First-principles data

Hf3Ge (space group P42/n), (201) surface | DFT-r2SCAN | γ$_{surf}$ 2.1 J/m²
RaAmO$_3$ (space group R$\bar{3}$c) | DFT-r2SCAN | density-of-states mass of conduction electrons 3.1 m₀ | effective DOS N$_c$ (T = 300 K) 1.4e+20 cm^-3 | E(next same-spin CB) − E(lowest CB) 0.17 eV | effective hole mass 3.8 m₀ | hole density-of-states effective mass 11 m₀ | N$_v$ at room temperature 8.6e+20 cm^-3
NbPt$_4$Zn$_3$ (space group P4/mmm) | DFT-r2SCAN | N(E$_F$) including spin-orbit coupling 0.30 per eV per atom | atomization energy per atom with SOC 4.55 eV/atom
La$_5$Pd$_5$Ag$_2$ (space group C2/m) | DFT-r2SCAN | reflectance at a wavelength of 450 nm 41 % | reflectance at a wavelength of 550 nm 46 % | reflectance at a wavelength of 633 nm 50 % | reflectance at a wavelength of 650 nm 51 %
Na$_2$Ca(O$_2$)$_2$ (space group Fddd) | derived from HSE06, and from the study of self-trapping (r2SCAN, with the carrier's self-interaction removed), with any spin-orbit correction | theoretical band gap (including any spin-orbit correction) minus the self-trapped hole level depth 0.93 eV
NbAu$_3$ (space group P4/mmm) | DFT-r2SCAN | theoretical density 16.23 g/cm3 | decomposition energy (negative if stable) 3 meV atom⁻¹ | cohesive energy 4.30 eV/atom | density of states at the Fermi level 0.53 per eV per atom
MnIr(112)/Mg$_2$Sn(110) interface | r2SCAN+rVV10 (remark: this method failed a lab check: work of separation) | ideal work of separation 3.00 J/m²
HfMnSi (space group Pnma) | DFT-r2SCAN | mean Bader atomic volume of hafnium 14.2 Å^3 | mean Bader atomic volume of manganese 13.5 Å^3 | mean Bader atomic volume of silicon 19.2 Å^3
Zn2CdS2Se (space group Cmc21) | DFT-r2SCAN | frequency of the lowest Γ-point optical mode (negative values denote imaginary frequencies) 51.17 cm-1 | average electronic part of the relative permittivity 5.747 | orientationally averaged refractive index in the long-wavelength limit 2.397
GaAl3As4 (space group P-43m), As on Al's site, in the growth that favours it most | r2SCAN with HSE06 band edges | E$_{form}$ at the VBM (q = +2) -0.09 eV | E$_{form}$ at the VBM (q = +1) 0.53 eV | E$_{form}$ at the VBM (q = 0) 1.60 eV | E$_{form}$ at the VBM (q = -1) 3.73 eV | E$_{form}$ at the VBM (q = -2) 5.86 eV
FeAgZn$_2$ (space group P4/mmm) | DFT-r2SCAN | Fe 3d orbital occupancy per atom 6.9 | centroid of the occupied Fe 3d PDOS (E$_F$ = 0) -2.75 eV | Ag 4d orbital occupancy per atom 9.9 | centroid of the occupied Ag 4d PDOS (E$_F$ = 0) -5.39 eV | Zn 3d orbital occupancy per atom 10 | centroid of the occupied Zn 3d PDOS (E$_F$ = 0) -7.68 eV
YPdGe$_3$ (space group P2/m) | DFT-r2SCAN | absorption cross section per particle volume (C$_{abs}$/V) for a small sphere immersed in water, 400 to 700 nm 14 μm²/μm³ | absorption cross section per particle volume (C$_{abs}$/V) for a small sphere immersed in water, 700 to 1350 nm 5.0 μm²/μm³